DFT results

NiAs-type FeTe was studied in DFT-PBEsol (remark: other calculations of this phase find no net moment), where its total spin moment per formula unit equals 1.44 μB. Within DFT-r2SCAN, RuCoY$_{3}$Si$_{3}$ (space group Cmc2$_{1}$, orthorhombic) is found to have a total spin moment per formula unit of 0.00 μB. ZnCo$_{3}$ (space group P4/mmm, tetragonal) was studied in DFT-r2SCAN, where its total spin moment per formula unit equals 5.24 μB. Within r²SCAN+rVV10, In2SbAs (space group P3m1) is found to have a total spin moment per formula unit of 0.00 μB. Pd$_{3}$Au$_{4}$Mn$_{2}$ (space group C2/m, monoclinic) was studied in DFT-r2SCAN (remark: not the ground state), where its total spin moment per formula unit equals 9.06 μB. cubic TaKO$_{3}$ was studied in r²SCANh, where its total spin moment per formula unit equals 0.00 μB. Within r²SCAN+SOC, PtNi2Co3 (space group P4/mmm) (remark: another spin order may be lower) is found to have a total spin moment per formula unit of 7.50 μB. Within r²SCAN+rVV10, Rh$_{2}$AgSe$_{4}$ (space group C2/m, monoclinic) is found to have a total spin moment per formula unit of 0.00 μB.